{"compound": "ZrSi2Ge3", "space_group": "#156", "method": "HISS+SOC", "cell volume (12 atoms) [Å³]": 282.8}
{"compound": "AuGaBi2", "space_group": "#123", "method": "PET-OMAD-S (machine-learned potential)", "unit cell volume (4 atoms) [Å³]": 95.39}
{"compound": "Ca2Sn2Se5", "space_group": "#36", "method": "r2SCAN+rVV10", "volume of the conventional unit cell (36 atoms) [Å³]": 974.9}
{"compound": "LiInS2", "space_group": "#115", "method": "PET-MAD-S 1.6+D3(BJ) (machine-learned potential)", "cell volume V (4 atoms) [Å³]": 88.87}
{"compound": "orthorhombic SiS2", "space_group": "#72", "method": "SevenNet-l3i5+D3(BJ) (machine-learned potential)", "unit cell volume [Å³]": 279.6, "number of atoms in the cell": 12, "volume per atom [Å³]": 23.30}
{"compound": "Co2SbTe", "space_group": "#187", "method": "r²SCAN", "unit cell volume (Z = 1) [Å³]": 73.08}
{"compound": "Ta5MoC6", "space_group": "Cmmm", "method": "GGA-PBE", "unit cell volume (24 atoms) [Å³]": 265.9}
{"compound": "Ba2ZnWS6", "space_group": "#225", "method": "GGA-PBEsol", "unit cell volume (Z = 4) [Å³]": 878.2, "volume per atom [Å³]": 21.96}
{"compound": "LaWO4", "space_group": "#65", "method": "PET-OMat-S (machine-learned potential)", "conventional cell volume (12 atoms) [Å³]": 180.1, "volume per atom [Å³]": 15.01}
{"compound": "CuCdI3", "space_group": "#162", "method": "r2SCAN+rVV10", "volume of the unit cell (Z = 2) [Å³]": 324.9}
{"compound": "NbSTe", "space_group": "P-6m2", "method": "rev-vdW-DF2", "volume of the unit cell [Å³]": 134.9, "number of atoms in the cell": 6}
{"compound": "Cr2Ru", "space_group": "#227", "method": "HSE", "volume of the unit cell [Å³]": 283.5, "number of atoms in the cell": 24}
{"compound": "FeZrF7", "space_group": "#86", "method": "r2SCAN+U+rVV10", "cell volume V [Å³]": 885.6, "number of atoms in the cell": 72}
{"compound": "RbSn2Cl5", "space_group": "#140", "method": "r2SCAN+rVV10", "volume of the unit cell [Å³]": 897.3, "number of formula units Z": 4}
{"compound": "wurtzite ZnS", "method": "LDA", "unit cell volume [Å³]": 74.18, "number of atoms in the cell": 4, "volume per atom [Å³]": 18.55}
{"compound": "VWRhAu", "space_group": "#47", "method": "LDA", "unit cell volume [Å³]": 56.99, "number of formula units Z": 1}
{"compound": "LiBiHfTiO6", "space_group": "#146", "method": "LDA", "unit cell volume (hexagonal axes) [Å³]": 352.7, "number of atoms in the cell": 30}
{"compound": "PdAg3", "space_group": "Cmmm", "method": "LDA", "unit cell volume (8 atoms) [Å³]": 123.8}
{"compound": "CaScCu2Ga2", "space_group": "P-3m1", "method": "r²SCAN", "volume of the unit cell [Å³]": 110.8, "number of atoms in the cell": 6}
{"compound": "TiNb3Si8", "space_group": "#8", "method": "GGA-PBEsol", "cell volume (Z = 2) [Å³]": 349.2}
{"compound": "HgZnSeTe", "space_group": "#160", "method": "GGA-PBE", "unit cell volume (hexagonal axes) [Å³]": 360.5, "number of atoms in the cell": 12}
{"compound": "MgAl2O4 spinel", "space_group": "#227", "method": "AM05", "unit cell volume (56 atoms) [Å³]": 533.8, "volume per atom [Å³]": 9.532}
{"compound": "Sc2AuGa3", "space_group": "#156", "method": "SOGGA", "cell volume [Å³]": 106.0, "number of atoms in the cell": 6}
{"compound": "Ta5Ru6Ni", "space_group": "#71", "method": "SevenNet-l3i5 (machine-learned potential)", "remark": "doubtful: it relaxed to a cell whose proportions differ from the given one's by over 8%", "cell volume V (24 atoms) [Å³]": 372.1}